Simulation summary

Crystal; Space group; Theory; Cell volume V (16 atoms) [Å³]
ordered Mg₀.₂₅Hg₀.₇₅S₀.₅Te₀.₅; Amm2; DFT-PBEsol; 466.9